DFT results

* In3Pd2RhLa3 (space group P-62m, #189): r²SCAN Pd 4d orbital occupancy per atom 9.2, palladium 4d band centre (filled states only, Fermi level at zero) -3.29 eV, In 5s orbital occupancy per atom 1.1, indium 5s band centre (filled states only, Fermi level at zero) -5.61 eV, In 5p orbital occupancy per atom 2.0, indium 5p band centre (filled states only, Fermi level at zero) -2.17 eV
* ZnCo2CaGe2 (space group P-3m1, #164): r²SCAN Ge 4p orbital occupancy per atom 3.5, germanium 4p band centre (filled states only, Fermi level at zero) -3.33 eV
* Au(H5O2)(NO3)4·H2O (space group C2/c, #15): r2SCAN+rVV10 Au 5d orbital occupancy per atom 8.9, occupied Au 5d band centre relative to the VBM -3.22 eV, N 2p orbital occupancy per atom 1.8, occupied N 2p band centre relative to the VBM -7.75 eV, H 1s orbital occupancy per atom 0.4, occupied H 1s band centre relative to the VBM -7.25 eV
* RbCmS2 (space group P63/mmc, #194): r2SCAN+rVV10 Rb 4p orbital occupancy per atom 6.0, occupied Rb 4p band centre relative to the VBM -10.30 eV, Cm 6d electron count per atom (filled states) 1.8, Cm 5f electron count per atom (filled states) 7.1, centroid of the occupied Cm 5f PDOS (VBM set to zero) -2.02 eV, S 3p orbital occupancy per atom 4.8
* PuZrF6 (space group R-3m): r2SCAN+U F 2p orbital occupancy per atom 5.5, occupied F 2p band centre relative to the VBM -8.34 eV
* Hf3PTe3 (space group I4132): r²SCAN Hf 5d orbital occupancy per atom 3.1, hafnium 5d band centre (filled states only, Fermi level at zero) -3.29 eV, P 3p orbital occupancy per atom 3.7, phosphorus 3p band centre (filled states only, Fermi level at zero) -4.78 eV, Te 5s orbital occupancy per atom 1.7, tellurium 5s band centre (filled states only, Fermi level at zero) -11.77 eV
* KScS2 (space group R-3m): r²SCAN K 3p orbital occupancy per atom 6.0, occupied K 3p band centre relative to the VBM -13.23 eV, Sc 3d orbital occupancy per atom 1.6, S 3p orbital occupancy per atom 5.0, occupied S 3p band centre relative to the VBM -1.83 eV
* SnGa3Rh2Ca2 (space group Cm, #8): r²SCAN Sn 5s orbital occupancy per atom 1.4, tin 5s band centre (filled states only, Fermi level at zero) -7.65 eV, Sn 5p orbital occupancy per atom 2.9, tin 5p band centre (filled states only, Fermi level at zero) -2.98 eV
* monoclinic RuP4: r²SCAN Ru 4d orbital occupancy per atom 7.4, occupied Ru 4d band centre relative to the VBM -2.37 eV, P 3p orbital occupancy per atom 3.3, occupied P 3p band centre relative to the VBM -4.61 eV
* Bi2YO4I (space group P4/mmm, #123): r²SCAN Y 4d orbital occupancy per atom 1.1, occupied Y 4d band centre relative to the VBM -3.30 eV, Bi 6s orbital occupancy per atom 1.7, occupied Bi 6s band centre relative to the VBM -8.68 eV, Bi 6p orbital occupancy per atom 1.5, occupied Bi 6p band centre relative to the VBM -3.75 eV
* La3CuO2S3 (space group Pnma): r²SCAN La 5d orbital occupancy per atom 1.3, occupied La 5d band centre relative to the VBM -3.46 eV, La 4f orbital occupancy per atom 0.2, occupied La 4f band centre relative to the VBM -2.58 eV, Cu 3d orbital occupancy per atom 9.7, occupied Cu 3d band centre relative to the VBM -1.90 eV
* C15H13FN2O (space group C2, #5): r2SCAN+rVV10 C 2p orbital occupancy per atom 2.7, occupied C 2p band centre relative to the VBM -4.41 eV, H 1s orbital occupancy per atom 0.7, occupied H 1s band centre relative to the VBM -5.50 eV, O 2p orbital occupancy per atom 4.7, occupied O 2p band centre relative to the VBM -2.65 eV
* Al2Ga9Y3 (space group Immm, #71): r²SCAN Y 4d orbital occupancy per atom 2.2, yttrium 4d band centre (filled states only, Fermi level at zero) -2.77 eV, Ga 4s orbital occupancy per atom 1.0, gallium 4s band centre (filled states only, Fermi level at zero) -7.09 eV, Ga 4p orbital occupancy per atom 2.1, gallium 4p band centre (filled states only, Fermi level at zero) -4.06 eV
* Dy(HCO2)3 (space group R3m, #160): r²SCAN Dy 5d orbital occupancy per atom 1.2, occupied Dy 5d band centre relative to the VBM -4.02 eV, H 1s orbital occupancy per atom 0.8, occupied H 1s band centre relative to the VBM -5.63 eV, C 2p orbital occupancy per atom 2.0, occupied C 2p band centre relative to the VBM -5.88 eV
* CrAg6SiO8 (space group I41/amd, #141): r²SCAN Ag 4d orbital occupancy per atom 9.8, silver 4d band centre (filled states only, Fermi level at zero) -3.05 eV, Cr 3d orbital occupancy per atom 4.0, chromium 3d band centre (filled states only, Fermi level at zero) -5.39 eV, Si 3p orbital occupancy per atom 0.9, silicon 3p band centre (filled states only, Fermi level at zero) -5.71 eV
* Al2Sr4TlO9 (space group I4/mmm, #139): r²SCAN O 2p orbital occupancy per atom 5.2, oxygen 2p band centre (filled states only, Fermi level at zero) -1.84 eV
* SnSc6Si2Se3 (space group C2/m, #12): r²SCAN Sc 3d orbital occupancy per atom 1.8, scandium 3d band centre (filled states only, Fermi level at zero) -2.33 eV, Sn 5s orbital occupancy per atom 1.5, tin 5s band centre (filled states only, Fermi level at zero) -7.34 eV, Sn 5p orbital occupancy per atom 3.2, tin 5p band centre (filled states only, Fermi level at zero) -1.75 eV
* AlPt15Mg4 (space group P4/mmm, #123): r²SCAN Pt 5d orbital occupancy per atom 9.0, platinum 5d band centre (filled states only, Fermi level at zero) -3.38 eV, Al 3p orbital occupancy per atom 2.1, aluminum 3p band centre (filled states only, Fermi level at zero) -5.02 eV
* Cu2Y2GeSi (space group P-6m2, #187): r²SCAN Y 4d orbital occupancy per atom 2.1, yttrium 4d band centre (filled states only, Fermi level at zero) -2.76 eV, Cu 3d orbital occupancy per atom 9.7, copper 3d band centre (filled states only, Fermi level at zero) -3.60 eV, Ge 4s orbital occupancy per atom 1.4, germanium 4s band centre (filled states only, Fermi level at zero) -9.07 eV
* Li2Si2O5 (space group Pbcn, #60): r²SCAN Si 3p orbital occupancy per atom 0.9, occupied Si 3p band centre relative to the VBM -4.39 eV, O 2p orbital occupancy per atom 5.2, occupied O 2p band centre relative to the VBM -2.41 eV
* Al4GaCu3Ca2 (space group P-4m2, #115): r²SCAN Al 3p orbital occupancy per atom 2.6, aluminum 3p band centre (filled states only, Fermi level at zero) -2.71 eV
* Zn6Zr5Mg (space group Immm, #71): r²SCAN Zr 4d orbital occupancy per atom 3.6, zirconium 4d band centre (filled states only, Fermi level at zero) -1.70 eV, Zn 3d orbital occupancy per atom 9.9, zinc 3d band centre (filled states only, Fermi level at zero) -7.31 eV
* La4AsSe3 (space group I4/mmm, #139): r2SCAN+rVV10 La 5d orbital occupancy per atom 2.1, La 4f orbital occupancy per atom 0.2, lanthanum 4f band centre (filled states only, Fermi level at zero) -2.31 eV, As 4s orbital occupancy per atom 1.5, arsenic 4s band centre (filled states only, Fermi level at zero) -10.70 eV, As 4p orbital occupancy per atom 3.7
* AuSr3N (space group Pm-3m, #221): r2SCAN+rVV10 Au 5d orbital occupancy per atom 9.9, gold 5d band centre (filled states only, Fermi level at zero) -4.29 eV, N 2p orbital occupancy per atom 4.9, nitrogen 2p band centre (filled states only, Fermi level at zero) -1.62 eV
* CuInHfSe3 (space group P21/m): r²SCAN Se 4p orbital occupancy per atom 4.6, occupied Se 4p band centre relative to the VBM -3.31 eV
* PtLaSr2 (space group Amm2, #38): r²SCAN La 5d orbital occupancy per atom 2.4, lanthanum 5d band centre (filled states only, Fermi level at zero) -2.21 eV, La 4f orbital occupancy per atom 0.2, lanthanum 4f band centre (filled states only, Fermi level at zero) -2.50 eV, Pt 5d orbital occupancy per atom 9.1, platinum 5d band centre (filled states only, Fermi level at zero) -3.44 eV
* Sr2InAlTe5 (space group Cmc21): r2SCAN+rVV10 Te 5p orbital occupancy per atom 4.8, occupied Te 5p band centre relative to the VBM -1.82 eV
* V2RbAsO8 (space group P-3, #147): r²SCAN As 4p orbital occupancy per atom 1.1, occupied As 4p band centre relative to the VBM -5.61 eV, O 2p orbital occupancy per atom 4.8, occupied O 2p band centre relative to the VBM -2.09 eV
* CuCo2Y (space group R3m, #160): r²SCAN Y 4d orbital occupancy per atom 2.1, yttrium 4d band centre (filled states only, Fermi level at zero) -2.23 eV, Co 3d orbital occupancy per atom 7.8, cobalt 3d band centre (filled states only, Fermi level at zero) -2.28 eV, Cu 3d orbital occupancy per atom 9.7, copper 3d band centre (filled states only, Fermi level at zero) -3.26 eV
* BaTbAgTe3 (space group Cmcm): r2SCAN+rVV10 Ag 4d orbital occupancy per atom 9.9, occupied Ag 4d band centre relative to the VBM -4.41 eV, Ba 5p orbital occupancy per atom 6.0, occupied Ba 5p band centre relative to the VBM -13.58 eV, Tb 5d orbital occupancy per atom 1.9, Te 5s orbital occupancy per atom 1.8
* Co3Y4 (space group P-3, #147): r²SCAN Y 4d orbital occupancy per atom 2.1, yttrium 4d band centre (filled states only, Fermi level at zero) -1.64 eV, Co 3d orbital occupancy per atom 7.9, cobalt 3d band centre (filled states only, Fermi level at zero) -1.94 eV
* Ga3Pt4La2Ge (space group P-4m2, #115): r²SCAN La 5d orbital occupancy per atom 2.0, lanthanum 5d band centre (filled states only, Fermi level at zero) -2.82 eV, La 4f orbital occupancy per atom 0.2, lanthanum 4f band centre (filled states only, Fermi level at zero) -2.07 eV, Pt 5d orbital occupancy per atom 8.9, platinum 5d band centre (filled states only, Fermi level at zero) -3.65 eV